Computed values

r2SCAN gives the point defect Li_i in B2 Nb3 in P4/mbm a Li binding energy (one added atom) of -4.86 eV, a voltage for inserting one lithium atom of -4.86 V, a relaxation volume Ω_rel of an interstitial lithium atom of 10.0 Å3 and a net cell magnetic moment change ΔM for one added Li atom of 0.00 μ_B.